{"formula": "kesterite Cu2ZnGeSe4", "xc": "DFT-r2SCAN", "magnetic moment per formula unit [μB]": 0.00}
{"formula": "Nb4Fe4Si7", "sg": "I4/mmm", "xc": "DFT-r2SCAN", "magnetic moment per formula unit [μB]": 0.00}
{"formula": "tetragonal FeRh7", "sg": "I4/mmm, tetragonal", "xc": "DFT-r2SCAN", "remark": "another spin order may be lower", "magnetic moment per formula unit [μB]": 3.70}
{"formula": "NaCuTe", "sg": "P4/nmm", "xc": "DFT-HSE06", "magnetic moment per formula unit [μB]": 0.00}
{"formula": "FeGe(OH)6", "sg": "P1", "xc": "r2SCAN0", "magnetic moment per formula unit [μB]": 2.00}
{"formula": "Mg2NiF6", "sg": "P42/mnm", "xc": "DFT-r2SCAN", "remark": "other calculations of this phase find no net moment", "magnetic moment per formula unit [μB]": 2.00}
{"formula": "monoclinic RuP3", "sg": "C2/c, monoclinic", "xc": "DFT-HSE06", "magnetic moment per formula unit [μB]": 0.00}
{"formula": "L12 LuGa3", "xc": "DFT-PBE", "magnetic moment per formula unit [μB]": 0.00}